Calculated properties

When a vacancy of Hf next to interstitial H in monoclinic HfO2 [P21/c] is calculated with r2SCAN (remark: the host may rearrange around v_Hf–H_i(-5); v_Hf–H_i(-5) may not be converged; v_Hf(-4) may not be converged), the pair binding energy (V_Hf^-4 + H_i^-1 -> (V_Hf-H_i)^-5, energy released on pairing) is 0.08 eV.

We ran PBE0 on Al on Hf's site next to Ti on Hf's site in HfZrO4 [Pc] (an ordered alloy) (remark: Al_Hf–Ti_Hf can rearrange into a lower defect) and found that its pair binding energy (Al_Hf^0 + Ti_Hf^0 -> (Al_Hf-Ti_Hf)^0, energy released on pairing) is 0.22 eV, its pair binding energy (Al_Hf^-1 + Ti_Hf^0 -> (Al_Hf-Ti_Hf)^-1, energy released on pairing) is 0.20 eV, its pair binding energy (Al_Hf^-1 + Ti_Hf^-1 -> (Al_Hf-Ti_Hf)^-2, energy released on pairing) is -0.03 eV and its pair binding energy (Al_Hf^-1 + Ti_Hf^-2 -> (Al_Hf-Ti_Hf)^-3, energy released on pairing) is -0.15 eV.

We ran HSE06 on Y on Al's site next to a vacancy of Al in alpha-Al2O3 [R-3c] (remark: Y_Al–v_Al(+2) can rearrange into a lower defect; the host may rearrange around Y_Al–v_Al(+2); Y_Al–v_Al can rearrange into a lower defect; v_Al(+2) can rearrange into a lower defect; the host may rearrange around v_Al(+2); v_Al can rearrange into a lower defect) and found that its pair binding energy (Y_Al^0 + V_Al^+2 -> (Y_Al-V_Al)^+2, energy released on pairing) is 0.87 eV.

When arsenic on the gallium site complexed with gallium on the arsenic site (As_Ga–Ga_As) in GaAs is calculated with HSE06, the pair binding energy (As_Ga^+2 + Ga_As^-1 -> (As_Ga-Ga_As)^+1, energy released on pairing) is 1.92 eV, the pair binding energy (As_Ga^+1 + Ga_As^-1 -> (As_Ga-Ga_As)^0, energy released on pairing) is 2.26 eV and the pair binding energy (As_Ga^0 + Ga_As^-2 -> (As_Ga-Ga_As)^-2, energy released on pairing) is 1.62 eV.

When fluorine at the oxygen position complexed with an oxygen-site vacancy (F_O–V_O) in bixbyite In2O3 [No. 206] is calculated with HSE06, the pair binding energy (Fermi level at the host's own trapped hole's level, energy released on pairing) is -0.66 eV, the pair binding energy (Fermi energy at mid-gap, energy released on pairing) is -0.66 eV, the pair binding energy (Fermi energy at the conduction band edge, energy released on pairing) is 0.04 eV and the pair binding energy (neutral pair from neutral constituents, energy released on pairing) is 0.04 eV.

When magnesium at the gallium position complexed with manganese at the gallium position (Mg_Ga–Mn_Ga) in GaN is calculated with r2SCAN, the pair binding energy (Mg_Ga^-1 + Mn_Ga^+2 -> (Mg_Ga-Mn_Ga)^+1, energy released on pairing) is 1.02 eV, the pair binding energy (Mg_Ga^-1 + Mn_Ga^+1 -> (Mg_Ga-Mn_Ga)^0, energy released on pairing) is 0.61 eV, the pair binding energy (Mg_Ga^-1 + Mn_Ga^0 -> (Mg_Ga-Mn_Ga)^-1, energy released on pairing) is 0.17 eV and the pair binding energy (Mg_Ga^-1 + Mn_Ga^-1 -> (Mg_Ga-Mn_Ga)^-2, energy released on pairing) is -0.47 eV.

We ran HSE06 on Li on Zn's site next to interstitial F in InGaZnO4 [P2/m] (an ordered alloy) (remark: Li_Zn–F_i can rearrange into a lower defect; F_i can rearrange into a lower defect) and found that its pair binding energy (Fermi energy at mid-gap, energy released on pairing) is -0.29 eV and its pair binding energy (Fermi energy at the conduction band edge, energy released on pairing) is -0.30 eV.

When Ga on Zr's site next to Mg on Zr's site in monoclinic ZrO2 [P21/c] is calculated with r2SCAN (remark: the host may rearrange around Ga_Zr–Mg_Zr(0)), the pair binding energy (Ga_Zr^0 + Mg_Zr^0 -> (Ga_Zr-Mg_Zr)^0, energy released on pairing) is 0.94 eV.

When aluminum at the silicon position complexed with a nitrogen-site vacancy (Al_Si–V_N) in sinoite (Si2N2O) is calculated with r2SCAN (remark: Al_Si–v_N can rearrange into a lower defect; v_N(0) can rearrange into a lower defect; v_N can rearrange into a lower defect), the pair binding energy (Al_Si^-1 + V_N^0 -> (Al_Si-V_N)^-1, energy released on pairing) is 0.52 eV.

We ran PBE0 on an oxygen divacancy (V_O–V_O) in alpha-quartz SiO2 and found that its pair binding energy (V_O^0 + V_O^0 -> (V_O-V_O)^0, energy released on pairing) is 0.18 eV and its pair binding energy (V_O^-1 + V_O^0 -> (V_O-V_O)^-1, energy released on pairing) is 0.60 eV.

We ran r2SCAN on Li on Ga's site next to Si on Ga's site in beta-Ga2O3 [C2/m] and found that its pair binding energy (Li_Ga^0 + Si_Ga^+1 -> (Li_Ga-Si_Ga)^+1, energy released on pairing) is 0.39 eV, its pair binding energy (Li_Ga^-1 + Si_Ga^+1 -> (Li_Ga-Si_Ga)^0, energy released on pairing) is 0.73 eV and its pair binding energy (Li_Ga^-2 + Si_Ga^+1 -> (Li_Ga-Si_Ga)^-1, energy released on pairing) is 0.96 eV.

We ran r2SCAN on an arsenic substitutional complexed with a tellurium substitutional (As_Si–Te_Si) in Si and found that its pair binding energy (As_Si^+1 + Te_Si^+1 -> (As_Si-Te_Si)^+2, energy released on pairing) is -0.24 eV and its pair binding energy (As_Si^+1 + Te_Si^0 -> (As_Si-Te_Si)^+1, energy released on pairing) is 0.55 eV.

When a phosphorus substitutional complexed with a sulfur substitutional (P_C–S_C) in diamond (C) is calculated with HSE06 (remark: P_C–S_C(+3) may not be converged), the pair binding energy (P_C^+1 + S_C^+2 -> (P_C-S_C)^+3, energy released on pairing) is -3.30 eV.

We ran HSE06 on nitrogen at the oxygen position complexed with phosphorus at the silicon position (N_O–P_Si) in zircon-type HfSiO4 and found that its pair binding energy (N_O^+1 + P_Si^+1 -> (N_O-P_Si)^+2, energy released on pairing) is -0.19 eV, its pair binding energy (N_O^0 + P_Si^+1 -> (N_O-P_Si)^+1, energy released on pairing) is 0.23 eV, its pair binding energy (N_O^-1 + P_Si^+1 -> (N_O-P_Si)^0, energy released on pairing) is 1.14 eV and its pair binding energy (N_O^-1 + P_Si^-1 -> (N_O-P_Si)^-2, energy released on pairing) is 0.22 eV.

We ran HSE06 on a gallium substitutional complexed with interstitial lithium (Ga_Ge–Li_i) in Ge and found that its pair binding energy (Ga_Ge^-1 + Li_i^+1 -> (Ga_Ge-Li_i)^0, energy released on pairing) is 0.38 eV.

We ran PBE0 on a nitrogen-site vacancy complexed with interstitial hydrogen (V_N–H_i) in h-BN [No. 194] and found that its pair binding energy (V_N^+1 + H_i^+1 -> (V_N-H_i)^+2, energy released on pairing) is -0.05 eV, its pair binding energy (V_N^+1 + H_i^-1 -> (V_N-H_i)^0, energy released on pairing) is 3.35 eV and its pair binding energy (V_N^0 + H_i^-1 -> (V_N-H_i)^-1, energy released on pairing) is 1.77 eV.